We ran HSE06+SOC on mobile electrons in tetragonal Cd2GeSiP4 (space group I-4, no. 82) and found that its S at carrier concentration 1e+18 cm⁻³ and T = 300 K is -480 uV/K, its S at carrier concentration 1e+19 cm⁻³ and T = 300 K is -288 uV/K, its S at carrier concentration 1e+20 cm⁻³ and T = 300 K is -136 uV/K and its S at carrier concentration 1e+21 cm⁻³ and T = 300 K is -42 uV/K.
When mobile electrons in monoclinic InSb2S4F (space group C2/m, no. 12) is calculated with HSE06+SOC, the S at carrier concentration 1e+18 cm⁻³ and T = 300 K is -418 uV/K, the S at carrier concentration 1e+19 cm⁻³ and T = 300 K is -227 uV/K, the S at carrier concentration 1e+20 cm⁻³ and T = 300 K is -78 uV/K and the S at carrier concentration 1e+21 cm⁻³ and T = 300 K is -36 uV/K.
When holes in WSe2 (space group P-6m2) is calculated with HSE06+SOC, the S at carrier concentration 1e+18 cm⁻³ and T = 300 K is 526 uV/K, the S at carrier concentration 1e+19 cm⁻³ and T = 300 K is 330 uV/K, the S at carrier concentration 1e+20 cm⁻³ and T = 300 K is 148 uV/K and the S at carrier concentration 1e+21 cm⁻³ and T = 300 K is 34 uV/K.
When mobile electrons in ThCr2Si2-type BaCu2S2 is calculated with HSE06+SOC, the S at carrier concentration 1e+18 cm⁻³ and T = 300 K is -420 uV/K, the S at carrier concentration 1e+19 cm⁻³ and T = 300 K is -230 uV/K and the S at carrier concentration 1e+20 cm⁻³ and T = 300 K is -89 uV/K.
We ran HSE06+SOC on mobile electrons in cubic Cs2KRhF6 (cesium potassium rhodium fluoride) (space group Fm-3m, no. 225) and found that its S at carrier concentration 1e+18 cm⁻³ and T = 300 K is -712 uV/K, its S at carrier concentration 1e+19 cm⁻³ and T = 300 K is -514 uV/K, its S at carrier concentration 1e+20 cm⁻³ and T = 300 K is -317 uV/K and its S at carrier concentration 1e+21 cm⁻³ and T = 300 K is -130 uV/K.
When hole carriers in triclinic Nb2S9 (niobium sulfide) (space group P-1, no. 2) is calculated with HSE06+SOC, the S at carrier concentration 1e+18 cm⁻³ and T = 300 K is 623 uV/K, the S at carrier concentration 1e+19 cm⁻³ and T = 300 K is 425 uV/K, the S at carrier concentration 1e+20 cm⁻³ and T = 300 K is 233 uV/K and the S at carrier concentration 1e+21 cm⁻³ and T = 300 K is 59 uV/K.
We ran r²SCAN+SOC on hole carriers in orthorhombic La3SbO7 (space group Cmcm, no. 63) and found that its S at carrier concentration 1e+18 cm⁻³ and T = 300 K is 611 uV/K, its S at carrier concentration 1e+19 cm⁻³ and T = 300 K is 413 uV/K, its S at carrier concentration 1e+20 cm⁻³ and T = 300 K is 222 uV/K and its S at carrier concentration 1e+21 cm⁻³ and T = 300 K is 78 uV/K.
We ran HSE06+SOC on hole carriers in orthorhombic NaPd3Si2 (sodium palladium silicide) (space group Imm2, no. 44) and found that its S at carrier concentration 1e+18 cm⁻³ and T = 300 K is -8 uV/K, its S at carrier concentration 1e+19 cm⁻³ and T = 300 K is -8 uV/K, its S at carrier concentration 1e+20 cm⁻³ and T = 300 K is -8 uV/K and its S at carrier concentration 1e+21 cm⁻³ and T = 300 K is -8 uV/K.
When hole carriers in monoclinic cesium trifluoromethoxide (CsCOF3) (space group P2_1/c, no. 14) is calculated with r²SCAN+SOC (remark: The holes are so heavy that they may hop rather than move in bands, which the calculation assumes), the S at carrier concentration 1e+18 cm⁻³ and T = 300 K is 821 uV/K, the S at carrier concentration 1e+19 cm⁻³ and T = 300 K is 623 uV/K, the S at carrier concentration 1e+20 cm⁻³ and T = 300 K is 424 uV/K and the S at carrier concentration 1e+21 cm⁻³ and T = 300 K is 226 uV/K.
When hole carriers in orthorhombic Cu2SiTe2Se (space group Cmc2_1, no. 36) is calculated with HSE06+SOC, the S at carrier concentration 1e+18 cm⁻³ and T = 300 K is 535 uV/K, the S at carrier concentration 1e+19 cm⁻³ and T = 300 K is 342 uV/K, the S at carrier concentration 1e+20 cm⁻³ and T = 300 K is 176 uV/K and the S at carrier concentration 1e+21 cm⁻³ and T = 300 K is 49 uV/K.
We ran r²SCAN+SOC on mobile electrons in orthorhombic Mg3CrN4 (magnesium chromium nitride) (space group Pmn2_1, no. 31) and found that its S at carrier concentration 1e+18 cm⁻³ and T = 300 K is -733 uV/K, its S at carrier concentration 1e+19 cm⁻³ and T = 300 K is -535 uV/K, its S at carrier concentration 1e+20 cm⁻³ and T = 300 K is -338 uV/K and its S at carrier concentration 1e+21 cm⁻³ and T = 300 K is -150 uV/K.
We ran HSE06+SOC on holes in Ruddlesden-Popper Ba2ZrO4 (space group I4/mmm) and found that its S at carrier concentration 1e+18 cm⁻³ and T = 300 K is 699 uV/K, its S at carrier concentration 1e+19 cm⁻³ and T = 300 K is 501 uV/K, its S at carrier concentration 1e+20 cm⁻³ and T = 300 K is 306 uV/K and its S at carrier concentration 1e+21 cm⁻³ and T = 300 K is 133 uV/K.
We ran HSE06+SOC on holes in ZnTiTeO6 (space group P-31c) and found that its S at carrier concentration 1e+18 cm⁻³ and T = 300 K is 800 uV/K, its S at carrier concentration 1e+19 cm⁻³ and T = 300 K is 602 uV/K, its S at carrier concentration 1e+20 cm⁻³ and T = 300 K is 404 uV/K and its S at carrier concentration 1e+21 cm⁻³ and T = 300 K is 208 uV/K.
We ran r²SCAN+SOC on mobile electrons in orthorhombic ZnP (zinc phosphide) (space group Pbca, no. 61) (remark: The undoped crystal's own electrons and holes change the coefficient by 10 μV/K or more up to 10¹⁸ per cm³ at 900 K, and the second set's often at heavier doping and lower temperature too. Those values hang on the gap, and on giving electrons and holes the same relaxation time. r2SCAN usually makes a gap too narrow. HSE06 gives these bands a gap of 1.41 eV) and found that its S at carrier concentration 1e+18 cm⁻³ and T = 300 K is -532 uV/K, its S at carrier concentration 1e+19 cm⁻³ and T = 300 K is -336 uV/K, its S at carrier concentration 1e+20 cm⁻³ and T = 300 K is -153 uV/K and its S at carrier concentration 1e+21 cm⁻³ and T = 300 K is -49 uV/K.
We ran HSE06+SOC on mobile electrons in monoclinic Sn3TeSeS (space group P2_1/m, no. 11) and found that its S at carrier concentration 1e+18 cm⁻³ and T = 300 K is -334 uV/K, its S at carrier concentration 1e+19 cm⁻³ and T = 300 K is -152 uV/K and its S at carrier concentration 1e+20 cm⁻³ and T = 300 K is -44 uV/K.
We ran HSE06+SOC on hole carriers in monticellite (calcium magnesium orthosilicate) (space group Pnma, no. 62) and found that its S at carrier concentration 1e+18 cm⁻³ and T = 300 K is 736 uV/K, its S at carrier concentration 1e+19 cm⁻³ and T = 300 K is 538 uV/K, its S at carrier concentration 1e+20 cm⁻³ and T = 300 K is 342 uV/K and its S at carrier concentration 1e+21 cm⁻³ and T = 300 K is 160 uV/K.
When mobile electrons in tetragonal sodium perrhenate (NaReO4) (space group I4_1/a, no. 88) is calculated with r²SCAN+SOC, the S at carrier concentration 1e+18 cm⁻³ and T = 300 K is -648 uV/K, the S at carrier concentration 1e+19 cm⁻³ and T = 300 K is -450 uV/K, the S at carrier concentration 1e+20 cm⁻³ and T = 300 K is -255 uV/K and the S at carrier concentration 1e+21 cm⁻³ and T = 300 K is -86 uV/K.
When hole carriers in orthorhombic holmium tritelluride (HoTe3) (space group Cmcm, no. 63) is calculated with r²SCAN+SOC (remark: The undoped crystal's own electrons and holes change the coefficient by 10 μV/K or more up to 10²¹ per cm³ at 300 K, up to 10²¹ at 600 K and up to 10²¹ at 900 K, and the second set's often at heavier doping and lower temperature too. Those values, of which some even have their sign reversed, hang on the overlap, and on giving electrons and holes the same relaxation time. r2SCAN can close a real gap), the S at carrier concentration 1e+18 cm⁻³ and T = 300 K is -4 uV/K, the S at carrier concentration 1e+19 cm⁻³ and T = 300 K is -4 uV/K, the S at carrier concentration 1e+20 cm⁻³ and T = 300 K is -4 uV/K and the S at carrier concentration 1e+21 cm⁻³ and T = 300 K is -4 uV/K.
When holes in Sb3O4Cl (space group P2/c) is calculated with HSE06+SOC, the S at carrier concentration 1e+18 cm⁻³ and T = 300 K is 694 uV/K, the S at carrier concentration 1e+19 cm⁻³ and T = 300 K is 496 uV/K, the S at carrier concentration 1e+20 cm⁻³ and T = 300 K is 298 uV/K and the S at carrier concentration 1e+21 cm⁻³ and T = 300 K is 114 uV/K.
We ran HSE06+SOC on holes in Ga4TiO8 (space group C2/m) (remark: The holes are so heavy that they may hop rather than move in bands, which the calculation assumes) and found that its S at carrier concentration 1e+18 cm⁻³ and T = 300 K is 709 uV/K, its S at carrier concentration 1e+19 cm⁻³ and T = 300 K is 511 uV/K, its S at carrier concentration 1e+20 cm⁻³ and T = 300 K is 315 uV/K and its S at carrier concentration 1e+21 cm⁻³ and T = 300 K is 139 uV/K.
We ran HSE06+SOC on hole carriers in B20 PdGa and found that its S at carrier concentration 1e+18 cm⁻³ and T = 300 K is 8 uV/K, its S at carrier concentration 1e+19 cm⁻³ and T = 300 K is 8 uV/K, its S at carrier concentration 1e+20 cm⁻³ and T = 300 K is 9 uV/K and its S at carrier concentration 1e+21 cm⁻³ and T = 300 K is 9 uV/K.
We ran HSE06+SOC on hole carriers in triclinic C16H12Ag2N8 (space group P-1, no. 2) and found that its S at carrier concentration 1e+18 cm⁻³ and T = 300 K is 590 uV/K, its S at carrier concentration 1e+19 cm⁻³ and T = 300 K is 393 uV/K, its S at carrier concentration 1e+20 cm⁻³ and T = 300 K is 206 uV/K and its S at carrier concentration 1e+21 cm⁻³ and T = 300 K is 64 uV/K.
When holes in HfGeTe (space group P4/nmm) is calculated with r²SCAN+SOC (remark: The undoped crystal's own electrons and holes change the coefficient by 10 μV/K or more up to 10²¹ per cm³ at 300 K, up to 10²¹ at 600 K and up to 10²¹ at 900 K, and the second set's often at heavier doping and lower temperature too. Those values, of which some even have their sign reversed, hang on the overlap, and on giving electrons and holes the same relaxation time. r2SCAN can close a real gap. HSE06 gives these bands no gap), the S at carrier concentration 1e+20 cm⁻³ and T = 300 K is -4 uV/K.
When mobile electrons in hexagonal holmium hydroxide is calculated with hybrid DFT (HSE06), the S at carrier concentration 1e+18 cm⁻³ and T = 300 K is -418 uV/K, the S at carrier concentration 1e+19 cm⁻³ and T = 300 K is -227 uV/K and the S at carrier concentration 1e+20 cm⁻³ and T = 300 K is -76 uV/K.